Na6WP4 (P63mc) by AMSET without the carriers' screening of phonons (r²SCAN's bands fitted to HSE06's, with spin-orbit coupling) => relative contribution of polar optical phonons to hole scattering in the pure crystal at 600 K 86 %, ratio of the maximum p-type power factor along the best axis to the worst-axis power factor at the same carrier concentration (AMSET, 600 K) 4.8, AMSET best-axis power factor S²σ at optimal hole doping at 600 K 10.3 μW/(cm K²), hole conductivity σp from AMSET (10¹⁹ holes/cm³, 600 K) 2 S/cm, hole mobility at p = 10¹⁹ cm⁻³ and 600 K (AMSET) 1 cm2/V·s
MgZrN2 (I41/amd) by AMSET without the carriers' screening of phonons (r²SCAN's bands fitted to HSE06's, with spin-orbit coupling) => relative contribution of polar optical phonons to hole scattering in the pure crystal at 600 K 98 %, ratio of the maximum p-type power factor along the best axis to the worst-axis power factor at the same carrier concentration (AMSET, 600 K) 1.9, AMSET best-axis power factor S²σ at optimal hole doping at 600 K 14.1 μW/(cm K²), hole conductivity σp from AMSET (10¹⁹ holes/cm³, 600 K) 28 S/cm, hole mobility at p = 10¹⁹ cm⁻³ and 600 K (AMSET) 18 cm2/V·s